CuGeF<sub>6</sub> (P-1) | r²SCAN | total spin moment 0.00 μB per formula unit
TiMnO<sub>3</sub>F<sub>2</sub> (P2<sub>1</sub>/m) | PBE+U (remark: another spin order may be lower) | total spin moment 3.00 μB per formula unit
Ti2WIn (P4/mmm) | r²SCAN | total spin moment 0.00 μB per formula unit
L10 PtFe (P4/mmm) | PBEsol | total spin moment 3.21 μB per formula unit
Hf<sub>6</sub>Fe<sub>5</sub>Co (Immm) | PBEsol (remark: other calculations of this phase find no net moment) | total spin moment 1.22 μB per formula unit
NiRu<sub>63</sub> (Fmm2) | r²SCAN | total spin moment 0.00 μB per formula unit
ZrSnSe3 (R-3) | HSE06+D3 | total spin moment 0.00 μB per formula unit
La<sub>2</sub>Tm<sub>3</sub>Ru<sub>2</sub> (I4/mmm) | r²SCAN (remark: 4f moments left out) | total spin moment 0.00 μB per formula unit
AgTaWO<sub>6</sub> (R3) | r2SCAN+rVV10 | total spin moment 0.00 μB per formula unit
Li<sub>3</sub>Co<sub>9</sub>O<sub>16</sub> (P1) | r2SCAN+U | total spin moment 4.00 μB per formula unit
Y<sub>11</sub>OsFe<sub>3</sub> (Fm-3m) | PBE (remark: another spin order may be lower) | total spin moment 2.81 μB per formula unit
Co<sub>5</sub>(PO<sub>4</sub>)<sub>3</sub> (C2) | r²SCAN | total spin moment 0.00 μB per formula unit